Computed values

## KLaTi2Bi2O2 (space group P4/nmm)
r2SCAN+rVV10 results
volume of the conventional unit cell: 350.9 Å³
number of formula units Z: 2